Mn<sub>2</sub>CoO<sub>3</sub> (P-3m1) by PBE → net magnetic moment 0.00 μB/formula unit
BiFeO<sub>3</sub> (R-3c) by vdW-DF2 (remark: other calculations of this phase find no net moment) → net magnetic moment 3.21 μB/formula unit
MnTe<sub>2</sub> (P-3m1) by r2SCAN+rVV10 → net magnetic moment 3.13 μB/formula unit
Sr<sub>2</sub>CoZnO<sub>2</sub>Se<sub>2</sub> (P3m1) by PBEsol+SOC (remark: not the ground state) → net magnetic moment 2.98 μB/formula unit